Computed values

Compound, Symmetry, System, Functional, Remark, Surface energy σ [J/m^2]
Hf₃ScCsN₅, "R3m, no. 160", (0001) surface plane, DFT-r2SCAN, -, 1.08
GaPtBa₂, "R3m, no. 160", "(112̄0) surface plane, film thickness 4.5 Å", r2SCAN+D3(BJ)-ATM, -, 0.52
Ag₃CuMg₄Sb₄, "I4̄c2, no. 120", (110) surface plane, r2SCAN+rVV10, -, 0.72
MoYN₃, "P2₁/m, no. 11", "(010) surface plane, film thickness 5.4 Å", DFT-HSE06, -, 1.33
hexagonal β-copper thiocyanate, -, (213̄0) surface plane, DFT-r2SCAN, -, 0.13
Co₂CaAs₂, "I4/mmm, no. 139", (001) surface plane, DFT-r2SCAN, -, 0.84
germanium triphosphide, "R3̄m, no. 166", (0001) surface plane, r2SCAN+D4, -, 0.33
8H-TaCrBa₂O₆, -, (112̄0) surface plane, r2SCAN+U, may be polar, 2.25